Simulation summary

We ran DFT (r2SCAN) on Mn3Pd4Ge (I4/mmm) and found that its real part of the dielectric function at 633 nm is -1.1 and its ε″(633 nm) is 23. We ran DFT (r2SCAN) on HfTaN<sub>2</sub> (Pbcm, orthorhombic) and found that its real part of the dielectric function at 633 nm is 8.2 and its ε″(633 nm) is 7.5. When La<sub>5</sub>P<sub>4</sub>Te (Immm, orthorhombic) is calculated with r2SCAN+rVV10, the real part of the dielectric function at 633 nm is 9.9 and the ε″(633 nm) is 6.7. We ran r2SCAN+rVV10 on La<sub>6</sub>Pt<sub>2</sub>AsSe<sub>3</sub> (C2/m, monoclinic) and found that its real part of the dielectric function at 633 nm is 4.1 and its ε″(633 nm) is 3.3. We ran DFT (r2SCAN) on Sc2Mg2Au3 (R-3m) and found that its real part of the dielectric function at 633 nm is -9.8 and its ε″(633 nm) is 18. When Y<sub>2</sub>CoSi<sub>3</sub> (P6/mmm, hexagonal) is calculated with DFT (r2SCAN), the real part of the dielectric function at 633 nm is 4.0 and the ε″(633 nm) is 15. We ran DFT (r2SCAN) on Ta<sub>4</sub>W<sub>3</sub>Pt (Pmmm, orthorhombic) and found that its real part of the dielectric function at 633 nm is -7.3 and its ε″(633 nm) is 32. When CaAg4Ga2 (P42/mnm) is calculated with DFT (r2SCAN), the real part of the dielectric function at 633 nm is -14 and the ε″(633 nm) is 13. When VCoRhZn (P4mm) is calculated with DFT (r2SCAN), the real part of the dielectric function at 633 nm is 9.9 and the ε″(633 nm) is 31. We ran DFT (r2SCAN) on ZrRuB4 (Cmmm) and found that its real part of the dielectric function at 633 nm is 3.6 and its ε″(633 nm) is 21. We ran DFT (r2SCAN) on ScNi<sub>9</sub>Ge<sub>2</sub> (P4/mmm, tetragonal) and found that its real part of the dielectric function at 633 nm is -12 and its ε″(633 nm) is 27. When YNi<sub>4</sub>In<sub>6</sub> (I-42m, tetragonal) is calculated with DFT (r2SCAN), the real part of the dielectric function at 633 nm is 8.5 and the ε″(633 nm) is 29.